{"formula": "L10 FeNi", "xc": "r2SCAN", "cell volume V (Z = 1) [Å³]": 22.28}
{"formula": "Sc2TiS4", "sg": "Cmmm, #65", "xc": "HSE12s", "cell volume V (Z = 2) [Å³]": 265.6, "volume per atom [Å³]": 18.97}
{"formula": "Sr3Mg4Ge4", "sg": "Immm", "xc": "r2SCAN", "cell volume V [Å³]": 533.3, "number of formula units Z": 2, "volume per atom [Å³]": 24.24}
{"formula": "MgMnTi2O6", "sg": "R3, #146", "xc": "r2SCAN", "cell volume V (hexagonal axes, Z = 3) [Å³]": 314.4}
{"formula": "SnS2", "sg": "R-3m, #166", "xc": "SCAN+rVV10", "cell volume V (hexagonal axes, 9 atoms) [Å³]": 211.8}
{"formula": "YCuGa5", "sg": "P4/mmm", "xc": "HSEsol", "cell volume V (Z = 1) [Å³]": 122.1}
{"formula": "RbK2O(NO2)", "sg": "I4cm, #108", "xc": "r2SCAN", "cell volume V [Å³]": 569.8, "number of formula units Z": 4}
{"formula": "AgMgPS2O2", "sg": "C2", "xc": "PBEsol", "cell volume V (14 atoms) [Å³]": 255.9, "volume per atom [Å³]": 18.28}
{"formula": "Pb4SSe2Te", "sg": "C2/m, #12", "xc": "PBEsol", "cell volume V [Å³]": 460.4, "number of atoms in the cell": 16, "volume per atom [Å³]": 28.77}
{"formula": "TaNb4P5", "sg": "C2/m, #12", "xc": "PBEsol", "cell volume V [Å³]": 318.2, "number of formula units Z": 2}
{"formula": "Ca5PdO6", "sg": "C2/m, #12", "xc": "r2SCAN", "cell volume V (24 atoms) [Å³]": 319.4, "volume per atom [Å³]": 13.31}
{"formula": "YTiP2", "sg": "R-3m, #166", "xc": "r2SCAN", "cell volume V (hexagonal axes, 12 atoms) [Å³]": 225.4}
{"formula": "HgGeSb2", "sg": "I-42d, #122", "xc": "r2SCAN+rVV10", "cell volume V [Å³]": 496.0, "number of formula units Z": 4}
{"formula": "α-ThSi2-type LaGe2", "sg": "I41/amd, #141", "xc": "r2SCAN", "cell volume V [Å³]": 289.2, "number of atoms in the cell": 12}
{"formula": "Ca2MnAsN", "sg": "P4/mmm, #123", "xc": "r2SCAN", "cell volume V (5 atoms) [Å³]": 93.30, "volume per atom [Å³]": 18.66}
{"formula": "PdRu2O4", "sg": "P-1, #2", "xc": "r2SCAN+U", "cell volume V (7 atoms) [Å³]": 84.28}
{"formula": "Ti2V3Ni", "sg": "R-3m, #166", "xc": "HSE06", "cell volume V (hexagonal axes) [Å³]": 250.0, "number of atoms in the cell": 18}
{"formula": "Zr2SSe3", "sg": "Pm, #6", "xc": "rev-vdW-DF2", "cell volume V (6 atoms) [Å³]": 147.1}
{"formula": "Rb2KInBr4", "sg": "P2/m", "xc": "LAK", "cell volume V [Å³]": 312.5, "number of formula units Z": 1}
{"formula": "Sn2SSe3", "sg": "P3m1, #156", "xc": "LDA", "remark": "doubtful: it relaxed to a cell whose proportions differ from the given one's by over 8%", "cell volume V [Å³]": 141.6, "number of formula units Z": 1}
{"formula": "Mg2Zn3S5", "sg": "C2, #5", "xc": "r2SCAN", "cell volume V [Å³]": 415.6, "number of formula units Z": 2}
{"formula": "WZn7", "sg": "Fm-3m", "xc": "r2SCAN", "cell volume V (Z = 4) [Å³]": 455.8}
{"formula": "Ta3NbGa4", "sg": "Cm", "xc": "r2SCAN", "cell volume V (16 atoms) [Å³]": 259.9, "volume per atom [Å³]": 16.24}
{"formula": "KNaLaNbO5", "sg": "P4/nmm, #129", "xc": "r2SCAN", "cell volume V (Z = 2) [Å³]": 277.7, "volume per atom [Å³]": 15.43}